Calculated properties

Calculations on YRu2Ge2 (yttrium ruthenium germanide) (I4/mmm) with r2SCAN yield an elastic stiffness constant C11 of 241 GPa, an elastic stiffness constant C12 of 111 GPa, an elastic stiffness constant C13 of 99.5 GPa, an elastic stiffness constant C33 of 221 GPa, an elastic stiffness constant C44 of 58.4 GPa and an elastic stiffness constant C66 of 93.2 GPa.
With r2SCAN, we obtain for the Fe-Rh-Ir-Al compound FeRhIrAl (F-43m) an elastic stiffness constant C11 of 284 GPa, an elastic stiffness constant C12 of 202 GPa and an elastic stiffness constant C44 of 141 GPa.
With r2SCAN+rVV10, we obtain for MgMnGa4Se8 (magnesium manganese gallium selenide) (P-4) an elastic stiffness constant C11 of 58.1 GPa, an elastic stiffness constant C12 of 26.7 GPa, an elastic stiffness constant C13 of 35.4 GPa, an elastic stiffness constant C33 of 60.4 GPa, an elastic stiffness constant C44 of 33.4 GPa and an elastic stiffness constant C66 of 27.1 GPa.
Calculations on CsMgCl3·6H2O (C2/c) with r2SCAN yield an elastic stiffness constant C44 of 8.2 GPa, an elastic stiffness constant C55 of 6.8 GPa, an elastic stiffness constant C66 of 10.3 GPa, an elastic stiffness constant C15 of 0.4 GPa, an elastic stiffness constant C25 of -0.1 GPa and an elastic stiffness constant C35 of -1.0 GPa.
With r2SCAN, we obtain for the Hf-Ni-Pd-In compound HfNiPdIn (F-43m) an elastic stiffness constant C11 of 193 GPa, an elastic stiffness constant C12 of 143 GPa and an elastic stiffness constant C44 of 71.2 GPa.
With r2SCAN+U, we obtain for CoMo2Sb2O10 (C2/c) an elastic stiffness constant C11 of 78.8 GPa, an elastic stiffness constant C12 of 20.8 GPa, an elastic stiffness constant C13 of 16.7 GPa, an elastic stiffness constant C22 of 85.0 GPa, an elastic stiffness constant C23 of 31.5 GPa and an elastic stiffness constant C33 of 127 GPa.
With r2SCAN+U, we obtain for Sr4CoFeO8 (strontium cobalt iron oxide) (Cmmm) an elastic stiffness constant C11 of 212 GPa, an elastic stiffness constant C12 of 79.1 GPa, an elastic stiffness constant C13 of 58.9 GPa, an elastic stiffness constant C22 of 235 GPa, an elastic stiffness constant C23 of 79.1 GPa and an elastic stiffness constant C33 of 214 GPa.
Calculations on Ba3Mo2O6N2 (R-3m) with r2SCAN yield an elastic stiffness constant C11 of 104 GPa, an elastic stiffness constant C12 of 46.8 GPa, an elastic stiffness constant C13 of 56.3 GPa, an elastic stiffness constant C33 of 174 GPa, an elastic stiffness constant C44 of 29.4 GPa and an elastic stiffness constant C14 of -4.4 GPa.
With r2SCAN+rVV10, we obtain for AuSO4 (Pbca) an elastic stiffness constant C11 of 37.6 GPa, an elastic stiffness constant C12 of 17.0 GPa, an elastic stiffness constant C13 of 19.4 GPa, an elastic stiffness constant C22 of 30.4 GPa, an elastic stiffness constant C23 of 20.7 GPa and an elastic stiffness constant C33 of 48.5 GPa.
With r2SCAN, we obtain for HoFeGe2 (holmium iron germanide) (P21/m) an elastic stiffness constant C11 of 163 GPa, an elastic stiffness constant C12 of 65.9 GPa, an elastic stiffness constant C13 of 62.2 GPa, an elastic stiffness constant C22 of 152 GPa, an elastic stiffness constant C23 of 69.7 GPa and an elastic stiffness constant C33 of 159 GPa.
With r2SCAN+U, we obtain for BaDy2CoO5 (barium dysprosium cobalt oxide) (Immm) an elastic stiffness constant C44 of 49.1 GPa, an elastic stiffness constant C55 of 97.1 GPa and an elastic stiffness constant C66 of 44.6 GPa.
With r2SCAN+rVV10, we obtain for moschelite (HgI) an elastic stiffness constant C11 of 17.3 GPa, an elastic stiffness constant C12 of 16.9 GPa, an elastic stiffness constant C13 of 13.5 GPa, an elastic stiffness constant C33 of 115 GPa, an elastic stiffness constant C44 of 6.9 GPa and an elastic stiffness constant C66 of 16.7 GPa.
With r2SCAN, we obtain for Ni2RhPdGe2 (nickel rhodium palladium germanide) (P4mm) an elastic stiffness constant C11 of 237 GPa, an elastic stiffness constant C12 of 177 GPa, an elastic stiffness constant C13 of 156 GPa, an elastic stiffness constant C33 of 321 GPa, an elastic stiffness constant C44 of 65.7 GPa and an elastic stiffness constant C66 of 106 GPa.
Calculations on the Y-Ru-Ag compound Y5RuAg4 (P4/mmm) with r2SCAN yield an elastic stiffness constant C11 of 122 GPa, an elastic stiffness constant C12 of 56.4 GPa, an elastic stiffness constant C13 of 61.0 GPa, an elastic stiffness constant C33 of 111 GPa, an elastic stiffness constant C44 of 34.5 GPa and an elastic stiffness constant C66 of 30.4 GPa.
Calculations on MnSb2Se4 (C2/m) with r2SCAN+rVV10 yield an elastic stiffness constant C46 of -1.6 GPa.
Calculations on Ba3Rh2Au2 (C2/m) with r2SCAN yield an elastic stiffness constant C46 of -1.1 GPa.